Task: estimate the DFT (LDA) result for monoclinic Ni3Sn4 (C2/m, #12).
Answer: lowest optical phonon at the zone centre (negative if imaginary) 99.15 cm⁻¹